When AlV₂O₄ (space group P2₁/m, No. 11) is calculated with r²SCAN, the magnetic moment per formula unit is 0.00 μB.
When YIrO4 (space group P21/c) is calculated with r²SCAN, the magnetic moment per formula unit is 0.00 μB.
We ran r²SCANh on 2H-CuScO2 (space group P63/mmc) and found that its magnetic moment per formula unit is 0.00 μB.
We ran r²SCAN+rVV10 on MgAl₂Se₄ (space group P2, No. 3) and found that its magnetic moment per formula unit is 0.00 μB.
We ran r²SCAN+rVV10 on Nb₂MoO₇ (space group I4mm, No. 107) and found that its magnetic moment per formula unit is 0.00 μB.
We ran r²SCAN on CaPb(BO3)2 (space group R-3) and found that its magnetic moment per formula unit is 0.00 μB.
When Ca₈Sn₂Te₉ (space group R3̄m, No. 166) is calculated with r²SCAN, the magnetic moment per formula unit is 0.00 μB.
We ran r²SCAN on AgSe (space group F4̄3m, No. 216) and found that its magnetic moment per formula unit is 0.00 μB.